DFT results

AlCo3Pt2 (space group P2/m) / BLYP+SOC (remark: another spin order may be lower) / total magnetic moment 3.87 μB per formula unit
trigonal lithium tin telluride Li2SnTe2 (space group P-3m1) / r2SCAN+rVV10 / total magnetic moment 0.00 μB per formula unit
MnPd5In2 (space group Fmmm) / r2SCAN meta-GGA / total magnetic moment 0.00 μB per formula unit
tetragonal lithium calcium nitride Li4CaN2 (space group I41/amd) / r2SCAN meta-GGA / total magnetic moment 0.00 μB per formula unit
tetragonal lanthanum osmium boride LaOs4B4 (space group P42/n) / r2SCAN+rVV10 / total magnetic moment 0.00 μB per formula unit
KTiPBr (space group R3m) / GGA-PBEsol (remark: another spin order may be lower) / total magnetic moment 1.0 μB per formula unit
cubic yttrium iron antimonide Y12Fe6Sb (space group Im-3) / r2SCAN meta-GGA / total magnetic moment 8.90 μB per formula unit
orthorhombic In2SiO5 (space group Pnnm) / r2SCAN meta-GGA / total magnetic moment 0.00 μB per formula unit
tetragonal lanthanum chromium vanadium oxide La2CrVO6 (space group P4/mmm) / GGA-PBE (remark: doubtful; another spin order may be lower) / total magnetic moment 3.18 μB per formula unit
cubic SiF4 (silicon tetrafluoride) (space group I-43m) / r2SCAN+rVV10 / total magnetic moment 0.00 μB per formula unit
Sr23PbNb4O32 (space group Cm) / r2SCAN meta-GGA / total magnetic moment 0.00 μB per formula unit
monoclinic niobium tungsten oxide NbWO5 (space group C2/c) / HSEsol / total magnetic moment 1.00 μB per formula unit
jadeite (NaAlSi2O6) (space group C2/c) / r2SCAN meta-GGA / total magnetic moment 0.00 μB per formula unit
monoclinic intermetallic LaGa6 (space group C2/m) / r2SCAN meta-GGA / total magnetic moment 0.00 μB per formula unit
tetragonal intermetallic MnFe2Ni (space group P4mm) / PBEsol+SOC (remark: another spin order may be lower) / total magnetic moment 2.68 μB per formula unit
triclinic manganese gallium oxide MnGa3O6 (space group P-1) / HSE06 hybrid DFT / total magnetic moment 0.00 μB per formula unit
monoclinic rubidium cobalt iron chloride RbCoFeCl6 (space group C2) / r2SCAN+U+rVV10 / total magnetic moment 8.00 μB per formula unit
monoclinic intermetallic Ni8Pt2Sn (space group C2/m) / r2SCAN meta-GGA / total magnetic moment 4.88 μB per formula unit
tetragonal LaTiBN (space group P4/nmm) / r2SCAN+rVV10 (remark: another spin order may be lower) / total magnetic moment 1.53 μB per formula unit
hexagonal intermetallic YCo (space group P63/mmc) / r2SCAN meta-GGA / total magnetic moment 0.00 μB per formula unit
orthorhombic lithium thallium cadmium chloride LiTlCdCl4 (space group Cmc21) / r2SCAN meta-GGA / total magnetic moment 0.00 μB per formula unit
CrPd4 (space group I4/m) / HSE06 hybrid DFT (remark: not the ground state) / total magnetic moment 3.66 μB per formula unit
orthorhombic NbTcS2Br2 (space group Imm2) / r2SCAN meta-GGA / total magnetic moment 0.00 μB per formula unit
orthorhombic gadolinium nickel germanide GdNiGe3 (space group Cmmm) / r2SCAN meta-GGA / total magnetic moment 0.00 μB per formula unit
monoclinic chromium rhenium oxide Cr3ReO8 (space group P2/m) / r2SCAN meta-GGA / total magnetic moment 9.0 μB per formula unit
SrCdVO4 (space group I4mm) / GGA-PBEsol (remark: another spin order may be lower) / total magnetic moment 0.85 μB per formula unit
Ba3TiO5 (space group P4/ncc) / HSE06 hybrid DFT / total magnetic moment 0.00 μB per formula unit
monoclinic titanium niobium vanadium oxide TiNb4V3O10 (space group C2/c) / r2SCAN+U / total magnetic moment 0.00 μB per formula unit
tetragonal intermetallic PdTl2 (space group I4/mcm) / r2SCAN meta-GGA / total magnetic moment 0.00 μB per formula unit
orthorhombic barium strontium bromide Ba2SrBr6 (space group Immm) / r2SCAN+rVV10 / total magnetic moment 0.00 μB per formula unit
Ti2IrAu (space group Fm-3m) / r2SCAN meta-GGA / total magnetic moment 0.00 μB per formula unit
Rb8FeSb7S16 (space group C2) / r2SCAN+rVV10 (remark: the magnetic order is undecided) / total magnetic moment 5.00 μB per formula unit